Calculated properties

polydymite (Ni3S4) by r2SCAN -> net spin moment 0.04 μ_B/atom